Computed values

r2SCAN gives CoNi₉Pt₂ (space group P4/mmm) a density of states at the Fermi level of 1.18 per eV per atom. r2SCAN gives Ti₈NiCu₃ (space group P4/mmm) a density of states at the Fermi level of 0.54 per eV per atom. r2SCAN gives AgSbSe₂ (space group R3̄m) a density of states at the Fermi level of 0.009 per eV per atom. r2SCAN predicts that LaRu4P4 (space group P4/mmm) has a density of states at the Fermi level of 0.44 per eV per atom. r2SCAN predicts that ZrMnCu₄ (space group F4̄3m) has a density of states at the Fermi level of 0.68 per eV per atom. r2SCAN predicts that ordered Hf₀.₁₂₅Zr₀.₆₂₅Ti₀.₂₅ (space group Immm) has a density of states at the Fermi level of 1.07 per eV per atom. r2SCAN+rVV10 predicts that TaTe2 (space group Pnma) has a density of states at the Fermi level of 0.45 per eV per atom. r2SCAN predicts that YIrBi (space group P6̄2m) has a density of states at the Fermi level of 0.53 per eV per atom. r2SCAN gives La₃ZnSn₃ (space group C2/m) a density of states at the Fermi level of 0.61 per eV per atom. r2SCAN predicts that Ni6Ge2As (space group P-62m) has a density of states at the Fermi level of 0.22 per eV per atom. r2SCAN gives AgSb2S4 (space group C2/c) a density of states at the Fermi level of 0.35 per eV per atom. r2SCAN predicts that Co₂Pd₆Cu (space group P6̄m2) has a density of states at the Fermi level of 0.84 per eV per atom. r2SCAN gives PtAg₄Au₃ (space group C2/m) a density of states at the Fermi level of 0.31 per eV per atom. r2SCAN gives NiZnSn (space group P4/nmm) a density of states at the Fermi level of 0.49 per eV per atom. r2SCAN gives Li₂In (space group Cmcm) a density of states at the Fermi level of 0.25 per eV per atom. r2SCAN+rVV10 gives La8As4Se3 (space group C2/m) a density of states at the Fermi level of 0.50 per eV per atom. r2SCAN predicts that TiNbCAs (space group P6̄m2) has a density of states at the Fermi level of 0.24 per eV per atom. r2SCAN gives B2 YbZn a density of states at the Fermi level of 0.87 per eV per atom. r2SCAN predicts that Pd₈Ge₂Te (space group C2/m) has a density of states at the Fermi level of 0.33 per eV per atom. r2SCAN gives MgAg₉Al₂ (space group P4/mmm) a density of states at the Fermi level of 0.27 per eV per atom. r2SCAN gives YSc₃Se₂ (space group C2/m) a density of states at the Fermi level of 0.43 per eV per atom. r2SCAN gives Ag3CrTi3S8 (space group R-3m) a density of states at the Fermi level of 0.21 per eV per atom. r2SCAN predicts that Sc5Ga2Sn (space group I4/mcm) has a density of states at the Fermi level of 0.66 per eV per atom. r2SCAN predicts that PtBiAs (space group P2₁3) has a density of states at the Fermi level of 0.12 per eV per atom.